DFT results

## trigonal Ga$_3$InSe$_3$S in P3m1, #156
PBE+D3(BJ) results
cell volume: 199.9 Å³
number of formula units Z: 1

## hexagonal NiNb$_2$ in P6$_3$/mmc, #194
LDA results
unit cell volume: 88.63 Å³
number of formula units Z: 2
volume per atom: 14.77 Å³